DFT (r2SCAN) run on trivanadium tetrasulfide (V3S4) (C2/m) finished: unit cell volume (14 atoms) = 232.5 Å³, volume per atom = 16.61 Å³
DFT (PBEsol) run on Zn4Si (Cmmm) finished: unit cell volume (10 atoms) = 155.9 Å³
PET-OMAD-S (machine-learned potential) run on CdSb2 (Pna2_1) finished: unit cell volume (12 atoms) = 421.5 Å³, volume per atom = 35.12 Å³
PET-OMAD-S (machine-learned potential) run on Hf2CN (P4/mmm) finished: unit cell volume = 47.15 Å³, number of atoms in the cell = 4, volume per atom = 11.79 Å³
DFT (PBEsol) run on VWMo2Si8 (P4/mmm) finished: unit cell volume = 157.3 Å³, number of formula units Z = 1, volume per atom = 13.11 Å³
r2SCAN+U run on double perovskite Gd2FeCrO6 finished: unit cell volume = 227.4 Å³, number of atoms in the cell = 20
PET-OMAD-S (machine-learned potential) run on Ge3Si2 (Imm2) finished: unit cell volume = 430.3 Å³, number of formula units Z = 4, volume per atom = 21.51 Å³
DFT (PBE) run on jeppeite (potassium hexatitanate) finished: unit cell volume = 546.4 Å³, number of formula units Z = 2, volume per atom = 13.01 Å³
AM05 run on K6OSe2 (P-3m1) finished: unit cell volume = 260.3 Å³, number of formula units Z = 1
PET-MAD-S 1.6 (machine-learned potential) run on AlScPt2Ga2 (P-3m1) finished: unit cell volume (6 atoms) = 96.93 Å³
SevenNet-0 (machine-learned potential) run on cubic trilithium bismuthide (Fm-3m) finished: unit cell volume (Z = 4) = 301.1 Å³
hybrid DFT (HSE06) run on PtCuZn (I4mm) finished: unit cell volume (6 atoms) = 81.16 Å³
DFT (r2SCAN) run on BPS3 (P2_13) finished: unit cell volume = 639.0 Å³, number of formula units Z = 4
hybrid DFT (HSE06) run on Na2PbBr4 (C2/m) finished: unit cell volume (Z = 2) = 472.1 Å³
DFT (r2SCAN) run on BiInAl2S6 (C2/c) finished: unit cell volume = 922.8 Å³, number of atoms in the cell = 40
DFT (r2SCAN) run on WGeSi (Cm) finished: unit cell volume = 341.8 Å³, number of atoms in the cell = 24
AM05 run on ilmenite (iron titanium trioxide) finished: unit cell volume (hexagonal axes) = 303.3 Å³, number of atoms in the cell = 30, volume per atom = 10.11 Å³
DFT (r2SCAN) run on CuPd7S8 (P-4) finished: unit cell volume (Z = 1) = 276.8 Å³
DFT (PBEsol) run on GaAl3N2As2 (P-4m2) finished: unit cell volume = 127.7 Å³, number of atoms in the cell = 8
DFT (PBEsol) run on NiCoPd6 (P4/mmm) finished: unit cell volume (Z = 1) = 109.2 Å³
DFT (r2SCAN) run on HfTiCu (I4mm) finished: unit cell volume (Z = 2) = 101.1 Å³, volume per atom = 16.85 Å³
r2SCAN+rVV10 run on Tl2ZnS4 (I-4) finished: unit cell volume = 342.0 Å³, number of atoms in the cell = 14
vdW-DF3-opt2 run on scheelite-type BaWO4 (I41/a) finished: unit cell volume (Z = 4) = 403.7 Å³
r2SCAN+rVV10 run on Nb4InBi (I4mm) finished: unit cell volume (Z = 2) = 257.6 Å³, volume per atom = 21.47 Å³
DFT (PBE) run on NaCl-type yttrium monosulphide finished: unit cell volume (Z = 4) = 168.9 Å³, volume per atom = 21.11 Å³
DFT (r2SCAN) run on BeV4O5 (Cm) finished: unit cell volume = 189.6 Å³, number of formula units Z = 2, volume per atom = 9.480 Å³
DFT (PBE) run on Ti3Mo3Ge5 (Cm) finished: unit cell volume (Z = 2) = 405.5 Å³
DFT (PBEsol) run on BaSrPd2P2 (P-3m1) finished: unit cell volume = 134.7 Å³, number of formula units Z = 1
rev-vdW-DF2 run on Sr2CaGaN3 (P4/mmm) finished: unit cell volume (Z = 1) = 129.0 Å³
DFT (r2SCAN) run on caesium tin bromide (CsSnBr3) (I4/mcm) finished: unit cell volume (Z = 4) = 783.8 Å³
PET-OMat-S (machine-learned potential) run on RuCuTi2 (P4/mmm) finished: unit cell volume (4 atoms) = 58.31 Å³
DFT (r2SCAN) run on NaNbN2 (P2/c) finished: unit cell volume = 97.12 Å³, number of atoms in the cell = 8